First-principles data

Q: What does r2SCAN, harmonic give for Zr3Tc in #71?
A: The r2SCAN first phonon gap ω_top/ω_bottom (no gap = 1) is 1, the vibrational zero-point energy at the r²SCAN level is 27.2 meV/atom and the r²SCAN-calculated S_vib at 298 K is 141.6 J/(mol K).

Q: What does PBEsol+DMFT give for Sc2RuNi in #225?
A: The Sommerfeld constant is 5.120 mJ/(mol K²).

Task: estimate the r2SCAN+rVV10, harmonic result for Zn3BeTe4 in #31.
Answer: r2SCAN first phonon gap ω_top/ω_bottom (no gap = 1) 1.16, vibrational zero-point energy at the r²SCAN level 30.4 meV/atom and r²SCAN-calculated S_vib at 298 K 296.8 J/(mol K)

Q: What does DFT (r2SCAN) give for Y2CrO6 in C2/c?
A: The vibrational entropy at 50 K is 12.6 J/(mol K), the vibrational entropy at 100 K is 47.7 J/(mol K), the vibrational entropy at 200 K is 123.3 J/(mol K), the vibrational entropy at 298 K is 184.5 J/(mol K), the vibrational entropy at 600 K is 317.7 J/(mol K) and the vibrational entropy at 1000 K is 425.7 J/(mol K).